BiBa4Br5 (P2/m, monoclinic) by r2SCAN+rVV10 (remark: the crystal is unstable) → energy of decomposition with release of solid Br 3.71 eV per Br atom